We ran r²SCAN on ScCr₂Pd₉ (space group P4/mmm) and found that its formation energy from the elements is -0.39 eV atom⁻¹. We ran PBEsol on the neutral phosphorus vacancy in LiSrP (space group P6₃/mmc) (24-atom supercell, elemental reference states) and found that its ΔEf is 4.18 eV. We ran PBEsol on copper(I) tetracyanoborate (space group P4̄3m) and found that its median optical transition energy is 7.080 eV. We ran r²SCAN+U+rVV10 on C₆H₂₄Ba₂N₂NiO₂₄ (space group P1̄) and found that its me* at 2° from a is 16 m₀. When lithium niobite (LiNbO₂) is calculated with HSE06, the high-frequency dielectric constant is 8.07, the frequency of the lowest-lying optic mode at the zone centre is 69 cm⁻¹ and the highest zone-centre vibrational frequency including the LO shift is 750 cm⁻¹. We ran perturbation theory (r²SCAN) on AgAuGeSe₃ (space group Cc) (temperature: 600, bands: hse06, carriers: electrons, doping: 19) and found that its high-frequency dielectric constant used as input to AMSET is 8.1. When the (001) surface of La5AuTe4 (space group I4/m) is calculated with r²SCAN, the vacuum work function is 2.91 eV. We ran r²SCAN on LiSr₂ReN₄ (space group P2₁/m) and found that its Re–N nearest-neighbor distance is 1.81 Å, its Li–N nearest-neighbor distance is 1.98 Å and its Sr–N nearest-neighbor distance is 2.62 Å. We ran r²SCAN on cristobalite-type BAsO4 (space group I-4) and found that its Fröhlich polaron constant α of conduction electrons is 1.60, its Eb (electron polaron) is 168 meV, its polaron effective mass m*p (electron) is 0.90 m₀ and its average LO phonon energy is 103 meV. When Cu₃Al (space group Pmmm) is calculated with r²SCAN, the elastic tensor component C11 is 197 GPa, the elastic tensor component C12 is 152 GPa, the elastic tensor component C13 is 97.3 GPa, the elastic tensor component C22 is 152 GPa, the elastic tensor component C23 is 141 GPa and the elastic tensor component C33 is 218 GPa. We ran RS-DDH on GeAt₂ (space group P6₃mc) and found that its calculated minimum direct band gap is 1.752 eV. When BaYBO₄ (space group P2₁/m) is calculated with r²SCAN, the B–O nearest-neighbor distance is 1.47 Å, the Y–O nearest-neighbor distance is 2.26 Å and the Ba–O nearest-neighbor distance is 2.65 Å. We ran r²SCAN+D3(BJ) on SnSSe (space group Pm) (remark: doubtful) and found that its average electron effective mass is 0.48 m₀. We ran r²SCAN with spin–orbit coupling on Ba₃In₂P₄ (space group C2/c) and found that its intrinsic thermopower at 900 K is 52 μV K⁻¹. When the neutral sodium vacancy in perovskite sodium magnesium hydride (Na-rich regime) is calculated with r²SCAN, the ΔEf without atomic relaxation is 3.66 eV. We ran r²SCAN on Mg3Au (space group P63cm) and found that its D(EF) with spin-orbit interaction is 0.27 per eV per atom. We ran r²SCAN on BaAl₃Ge₂ (space group C2/m) and found that its mean imaginary dielectric constant ε₂ due to interband transitions at wavelengths of 800 to 2500 nm is 21. When cubic BAs(110)/monoclinic GdNbO₄(110) is calculated with r²SCAN+rVV10, the work of separation W_sep is 0.83 J/m2, the shortest film–substrate distance is 1.46 Å and the interface dipole Δ is 1.57 eV. We ran r²SCAN+U on K₂MgNiF₆ (space group P4/mmm) and found that its distance to the convex hull is 1 meV/atom and its crystallographic density Dx is 3.57 g/cm3. When CuCd2InS4 (space group I-42m) is calculated with r²SCAN with spin–orbit coupling (remark: The undoped crystal's own electrons and holes change the coefficient by 10 μV/K or more up to 10¹⁸ per cm³ at 600 K and up to 10¹⁹ at 900 K, and the second set's often at heavier doping and lower temperature too. Those values, of which some even have their sign reversed, hang on the gap, and on giving electrons and holes the same relaxation time. r2SCAN usually makes a gap too narrow. HSE06 gives these bands a gap of 1.47 eV), the relaxation-time-normalized electrical conductivity of the undoped crystal parallel to the a axis at 600 K is 0.020 ×10¹⁸ per Ω m s, the relaxation-time-normalized electrical conductivity of the undoped crystal parallel to the a axis at 900 K is 0.25 ×10¹⁸ per Ω m s, the relaxation-time-normalized electrical conductivity of the undoped crystal parallel to the c axis at 600 K is 0.019 ×10¹⁸ per Ω m s and the relaxation-time-normalized electrical conductivity of the undoped crystal parallel to the c axis at 900 K is 0.25 ×10¹⁸ per Ω m s. We ran r²SCAN on SmScSe3 (space group Cmcm) and found that its me*[100] is 0.41 m₀, its electron mass parallel to the c-axis is 0.71 m₀ and its me*[010] is 0.82 m₀. When Pb₆HgS₆Se (space group R3m) is calculated with HSE06, the calculated energy gap is 1.43 eV. We ran r²SCAN on RuCuZn6 (space group Cmmm) (remark: metallic, and in good metals electrons carry most of the heat) and found that its Pugh's ductility index (B/G) is 2.89, its longitudinal speed of sound is 4.69 km s⁻¹, its transverse acoustic velocity is 2.28 km s⁻¹, its Debye velocity is 2.56 km s⁻¹, its characteristic Debye temperature Θ is 321 K and its minimal lattice thermal conductivity (k_min) is 0.91 W m-1 K-1. When Cu₂Cr₃NbS₈ (space group P222₁) is calculated with r²SCAN, the normalized volume derivative of the magnetic moment, (V/M)(dM/dV) is 0.47 and the bulk modulus is 92.5 GPa.